## w-AlN, C$_{\mathrm{N}}$ center
PBE0 results
remark: C_N(+4) may not be converged
charge-state transition level (+4/+1) referenced to the VBM: 0.64 eV